DFT results

Nb10Sn3Ge3 (Fmm2) was studied in DFT-r2SCAN, where its mean Bader basin volume V_Bader of Nb equals 16.5 Å^3, its mean Bader basin volume V_Bader of Sn equals 22.4 Å^3 and its mean Bader basin volume V_Bader of Ge equals 18.2 Å^3.
Within DFT-r2SCAN, Ba2PrNbO6 (R-3) is found to have a mean Bader basin volume V_Bader of Ba of 23.6 Å^3, a mean Bader basin volume V_Bader of Pr of 16.6 Å^3, a mean Bader basin volume V_Bader of Nb of 8.9 Å^3 and a mean Bader basin volume V_Bader of O of 14.6 Å^3.
Within DFT-r2SCAN, TaNbInC (P-3m1) is found to have a mean Bader basin volume V_Bader of Ta of 14.6 Å^3, a mean Bader basin volume V_Bader of Nb of 14.3 Å^3, a mean Bader basin volume V_Bader of In of 22.4 Å^3 and a mean Bader basin volume V_Bader of C of 11.3 Å^3.
K3CrPu3S8 (R-3m) was studied in r2SCAN+rVV10, where its mean Bader basin volume V_Bader of K equals 21.4 Å^3, its mean Bader basin volume V_Bader of Cr equals 10.5 Å^3, its mean Bader basin volume V_Bader of Pu equals 20.0 Å^3 and its mean Bader basin volume V_Bader of S equals 31.5 Å^3.
In4Sn3 (P21/m) was studied in DFT-r2SCAN, where its mean Bader basin volume V_Bader of In equals 26.3 Å^3 and its mean Bader basin volume V_Bader of Sn equals 28.3 Å^3.
Within DFT-r2SCAN, Mg2ZnAl3 (Cm) is found to have a mean Bader basin volume V_Bader of Mg of 7.3 Å^3, a mean Bader basin volume V_Bader of Zn of 31.5 Å^3 and a mean Bader basin volume V_Bader of Al of 22.3 Å^3.
Y2Pt2Ge (C2/c) was studied in DFT-r2SCAN, where its mean Bader basin volume V_Bader of Y equals 15.1 Å^3, its mean Bader basin volume V_Bader of Pt equals 25.0 Å^3 and its mean Bader basin volume V_Bader of Ge equals 21.2 Å^3.
Within r2SCAN+rVV10, In3Te (Imma) is found to have a mean Bader basin volume V_Bader of In of 25.9 Å^3 and a mean Bader basin volume V_Bader of Te of 35.7 Å^3.
C13H20O4 (C2) was studied in r2SCAN+rVV10, where its mean Bader basin volume V_Bader of C equals 7.7 Å^3, its mean Bader basin volume V_Bader of H equals 7.1 Å^3 and its mean Bader basin volume V_Bader of O equals 16.2 Å^3.
Within DFT-r2SCAN, V2RhPd8 (C2/m) is found to have a mean Bader basin volume V_Bader of V of 10.0 Å^3, a mean Bader basin volume V_Bader of Rh of 15.2 Å^3 and a mean Bader basin volume V_Bader of Pd of 15.6 Å^3.
C16H14Cl2O3 (P21) was studied in r2SCAN+rVV10, where its mean Bader basin volume V_Bader of C equals 9.2 Å^3, its mean Bader basin volume V_Bader of H equals 5.7 Å^3, its mean Bader basin volume V_Bader of O equals 15.2 Å^3 and its mean Bader basin volume V_Bader of Cl equals 30.3 Å^3.
Sc3As2Se (Immm) was studied in DFT-r2SCAN, where its mean Bader basin volume V_Bader of Sc equals 11.2 Å^3, its mean Bader basin volume V_Bader of As equals 30.1 Å^3 and its mean Bader basin volume V_Bader of Se equals 29.2 Å^3.